Simulation summary

- Mg2Ni3As (R-3m): HSE06 hybrid DFT unit-cell volume (hexagonal axes) 242.8 Å³, number of atoms in the cell 18
- Mn2CrIr2CuGa2 (P-4m2): MACE-MPA-0 (machine-learned potential) conventional cell volume 110.4 Å³, number of atoms in the cell 8
- La4Rh3 (R-3m): r2SCAN meta-GGA cell volume V (hexagonal axes) 542.0 Å³, number of atoms in the cell 21, volume per atom 25.81 Å³
- Y2GeTiO6 (R32): MACE-MPA-0+D3(BJ) (machine-learned potential) unit-cell volume (hexagonal axes) 421.0 Å³, number of atoms in the cell 30
- Mn2PI (P-3m1): r2SCAN+rVV10 unit cell volume 176.6 Å³, number of atoms in the cell 8
- Li2PbPBi (P4mm): vdW-DF-cx unit cell volume 121.8 Å³, number of atoms in the cell 5, volume per atom 24.35 Å³
- Zn4SSe2Te (Amm2): PET-OMat-S+D3(BJ) (machine-learned potential) volume of the conventional unit cell 371.2 Å³, number of formula units Z 2, volume per atom 23.20 Å³
- copper(II) chloride (Pca21): r2SCAN+rVV10 cell volume V (12 atoms) 245.6 Å³, volume per atom 20.47 Å³
- BaS3 (Aea2): r2SCAN meta-GGA volume of the unit cell 456.4 Å³, number of formula units Z 4
- CaBe2Ge2-type ThNi2P2: r2SCAN meta-GGA unit cell volume (10 atoms) 151.1 Å³
- Pd (Fm-3m): MEAM (force field) conventional cell volume (4 atoms) 58.82 Å³
- In2TeP (R-3m): SevenNet-0 (machine-learned potential) cell volume V (hexagonal axes) 312.0 Å³, number of formula units Z 3
- TaMoRu3Pt3 (P-6m2): OFR2 volume of the unit cell (Z = 1) 116.7 Å³
- rhombohedral KO3I: MACE-MPA-0 (machine-learned potential) unit cell volume (hexagonal axes) 288.6 Å³, number of atoms in the cell 15
- strontium peroxide (Pa-3): DFT-LDA cell volume V 179.8 Å³, number of atoms in the cell 12
- RbK4AuAs2 (R-3m): MACE-MPA-0+D3(BJ) (machine-learned potential) conventional cell volume (hexagonal axes, 24 atoms) 742.3 Å³
- LaIr2Sn2 (I4/mmm): HSE06 hybrid DFT unit cell volume (10 atoms) 218.3 Å³
- SrLaAl4 (R-3m): r2SCAN meta-GGA volume of the conventional unit cell (hexagonal axes, Z = 6) 821.2 Å³, volume per atom 22.81 Å³
- SrAl2HfO6 (R32): SevenNet-l3i5 (machine-learned potential) volume of the unit cell (hexagonal axes, 30 atoms) 310.6 Å³
- La2CdSnO6 (P21/c): MACE-MPA-0+D3(BJ) (machine-learned potential) volume of the conventional unit cell 286.3 Å³, number of formula units Z 2
- Ti2GaN (R-3m): optB86b-vdW cell volume V (hexagonal axes, 12 atoms) 154.9 Å³
- AuPH2 (I-42d): r2SCAN+rVV10 unit cell volume 620.5 Å³, number of formula units Z 8
- Ni4In3Sn2Sb (P3m1): OFR2 unit cell volume 183.4 Å³, number of formula units Z 1
- ScAl2CNO (R-3m): MACE-MPA-0 (machine-learned potential) unit-cell volume (hexagonal axes, Z = 6) 405.7 Å³, volume per atom 11.27 Å³